Compound  Symmetry  Functional  r2SCAN+U mean linear CTE at room temperature [×10⁻⁶ K⁻¹]  Linear expansion coefficient α averaged over 300–1000 K using r2SCAN with a Hubbard U correction [×10⁻⁶ K⁻¹]  r2SCAN+U Grüneisen parameter γ at room temperature  Product of volumetric thermal expansion coefficient and isothermal bulk modulus at room temperature (r2SCAN+U) [MPa/K]  lab value
rutile F₂Ni  P4₂/mnm  r2SCAN+U, quasi-harmonic to first order  7.6  9.3  0.89  2.75  linear thermal expansion coefficient = 7.2 10⁻⁶/K (rutile, in the basal plane, 298 K), Grüneisen parameter = 0.88